DFT results

r²SCAN predicts that TiPd3In2 in P4/mmm has a L* of 79, a CIE 1976 a* coordinate of 1, a b* of 8 and a C*$_{ab}$ of 8.

r²SCAN predicts that NiAuZn in I4mm has a L* of 79, a CIE 1976 a* coordinate of 3, a b* of 5 and a C*$_{ab}$ of 6.

r²SCAN gives Ir5 Pd1 S8 in F$\bar{4}$3m a L* of 68, a CIE 1976 a* coordinate of -2, a b* of -4 and a C*$_{ab}$ of 4.

r²SCAN gives La2Ir4CuP3 in P-4m2 a L* of 76, a CIE 1976 a* coordinate of 0.00, a b* of 3 and a C*$_{ab}$ of 3.

r²SCAN gives Co1 Fe1 Hf1 Zr1 in F$\bar{4}$3m a L* of 77, a CIE 1976 a* coordinate of 0.00, a b* of 1 and a C*$_{ab}$ of 1.

r²SCAN predicts that Y3AlN in Pm-3m has a L* of 79, a CIE 1976 a* coordinate of 4, a b* of -3 and a C*$_{ab}$ of 5.

r²SCAN gives O4 Ru1 Ti1 in Cmmm a L* of 54, a CIE 1976 a* coordinate of 8, a b* of -10 and a C*$_{ab}$ of 13.

r²SCAN gives Sr2CuAu3Ge4 in P-4m2 a L* of 75, a CIE 1976 a* coordinate of 8, a b* of 12 and a C*$_{ab}$ of 14.

r²SCAN gives Ir1 Pd3 Sc2 Si4 in P$\bar{4}$m2 a L* of 77, a CIE 1976 a* coordinate of 0.00, a b* of 2 and a C*$_{ab}$ of 2.

r²SCAN predicts that Cu3 Hf8 Rh1 in P4/mmm has a L* of 77, a CIE 1976 a* coordinate of 0.00, a b* of -1 and a C*$_{ab}$ of 1.

r²SCAN predicts that Al6 La1 Sc1 in P$\bar{6}$m2 has a L* of 84, a CIE 1976 a* coordinate of -2, a b* of 1 and a C*$_{ab}$ of 2.

r²SCAN predicts that Ag2 Al2 Mg1 Sr1 in P$\bar{3}$m1 has a L* of 78, a CIE 1976 a* coordinate of 3, a b* of -9 and a C*$_{ab}$ of 9.

r²SCAN predicts that Ir2 Mg6 Rh1 in P$\bar{3}$m1 has a L* of 81, a CIE 1976 a* coordinate of -4, a b* of 12 and a C*$_{ab}$ of 13.

r²SCAN predicts that Al2 Sc1 Zr1 in Pmma has a L* of 78, a CIE 1976 a* coordinate of 1, a b* of 3 and a C*$_{ab}$ of 4.

r²SCAN gives Ir1 Rh1 Ru1 V1 in Pmmm a L* of 88, a CIE 1976 a* coordinate of -1, a b* of -2 and a C*$_{ab}$ of 3.

r²SCAN predicts that N6 Ta1 Ti5 in C2/m has a L* of 92, a CIE 1976 a* coordinate of -5, a b* of 29 and a C*$_{ab}$ of 30.